Computed values

1. Ni3Rh3V2 (No. 47): r²SCAN energy above hull (E_hull) 19 meV atom⁻¹, cohesive energy 5.26 eV/atom, D(EF) 0.73 per eV per atom, unrenormalised electronic heat capacity coefficient 13.84 mJ/(mol K²), ρ_calc 9.91 g/cm3
2. As2Ca2Zn (No. 36): r²SCAN entropy of lattice vibrations at 50 K 17.0 J/(mol K), entropy of lattice vibrations at 100 K 59.0 J/(mol K), entropy of lattice vibrations at 200 K 128.0 J/(mol K), entropy of lattice vibrations at 298 K 174.0 J/(mol K), entropy of lattice vibrations at 600 K 259.0 J/(mol K), entropy of lattice vibrations at 1000 K 322.0 J/(mol K)
3. Ge2Pt2Y (No. 12): r²SCAN energy above hull (E_hull) 38 meV atom⁻¹, cohesive energy 5.56 eV/atom, D(EF) 0.35 per eV per atom, unrenormalised electronic heat capacity coefficient 4.15 mJ/(mol K²), ρ_calc 11.14 g/cm3, formation energy per atom including spin-orbit coupling -0.892 eV/atom
4. CrGa3Rh4 (No. 166): r²SCAN energy above hull (E_hull) 0.0 meV atom⁻¹, cohesive energy 4.85 eV/atom, D(EF) 0.37 per eV per atom, unrenormalised electronic heat capacity coefficient 7.04 mJ/(mol K²), ρ_calc 10.26 g/cm3
5. CaCu2Ge2 (No. 139): r²SCAN heat capacity Cv at 50 K 37.0 J/(mol K), heat capacity Cv at 100 K 82.5 J/(mol K), heat capacity Cv at 200 K 111.0 J/(mol K), heat capacity Cv at 298 K 118.5 J/(mol K), heat capacity Cv at 600 K 123.0 J/(mol K), heat capacity Cv at 1000 K 124.0 J/(mol K)
6. Ce3MnNa4Se8 (No. 166): r2SCAN+rVV10 energy above hull (E_hull) 14 meV atom⁻¹, cohesive energy 4.37 eV/atom, D(EF) 0.88 per eV per atom, unrenormalised electronic heat capacity coefficient 33.1 mJ/(mol K²), ρ_calc 4.83 g/cm3
7. B2Co5Y2 (No. 63): r²SCAN energy above hull (E_hull) 71 meV atom⁻¹, cohesive energy 5.20 eV/atom, D(EF) 0.57 per eV per atom, unrenormalised electronic heat capacity coefficient 12.15 mJ/(mol K²), ρ_calc 7.41 g/cm3
8. RuPt3Ni2 (P3m1): PBEsol+DMFT electronic heat capacity coefficient 43.386 mJ/(mol K²)
9. PRhZr (No. 62): r²SCAN entropy of lattice vibrations at 50 K 4.5 J/(mol K), entropy of lattice vibrations at 100 K 21.6 J/(mol K), entropy of lattice vibrations at 200 K 56.1 J/(mol K), entropy of lattice vibrations at 298 K 81.6 J/(mol K), entropy of lattice vibrations at 600 K 131.1 J/(mol K), entropy of lattice vibrations at 1000 K 168.6 J/(mol K)
10. K2Pd3S4 (No. 70): r²SCAN entropy of lattice vibrations at 50 K 47.7 J/(mol K), entropy of lattice vibrations at 100 K 119.7 J/(mol K), entropy of lattice vibrations at 200 K 234.0 J/(mol K), entropy of lattice vibrations at 298 K 314.1 J/(mol K), entropy of lattice vibrations at 600 K 464.4 J/(mol K), entropy of lattice vibrations at 1000 K 577.8 J/(mol K)
11. AgCoCuLa2 (No. 11): r²SCAN energy above hull (E_hull) 52 meV atom⁻¹, cohesive energy 4.00 eV/atom, D(EF) 0.70 per eV per atom, unrenormalised electronic heat capacity coefficient 8.20 mJ/(mol K²), ρ_calc 7.13 g/cm3
12. MoO6TaV (No. 163): r2SCAN+U energy above hull (E_hull) 74 meV atom⁻¹, D(EF) 0.03 per eV per atom, unrenormalised electronic heat capacity coefficient 0.63 mJ/(mol K²), ρ_calc 7.06 g/cm3, formation energy per atom including spin-orbit coupling -2.580 eV/atom
13. Fe3MnN4 (No. 42): PBEsol+DMFT electronic heat capacity coefficient 34.000 mJ/(mol K²)
14. Cu2La3Sn7 (No. 65): r²SCAN energy above hull (E_hull) 36 meV atom⁻¹, cohesive energy 4.09 eV/atom, D(EF) 0.42 per eV per atom, unrenormalised electronic heat capacity coefficient 11.8 mJ/(mol K²), ρ_calc 7.44 g/cm3, formation energy per atom including spin-orbit coupling -0.559 eV/atom
15. Hf3ZrC4 (Pmmm): PET-OMAD-S (machine-learned potential) lowest ω_opt(Γ) (< 0 if imaginary) 122.1 cm⁻¹, mean coefficient of linear thermal expansion at T = 300 K 6.033 ppm/°C, Gruneisen gamma at 300 K 1.574, Cp (300 K) 154.24 J/(mol K), entropy at 298.15 K 160.08 J/(mol K)
16. CoCrP2 (No. 26), (010)-oriented surface, film 11.5 angstroms in thickness: PBEsol+DMFT electronic heat capacity coefficient 19.744 mJ/(mol K²)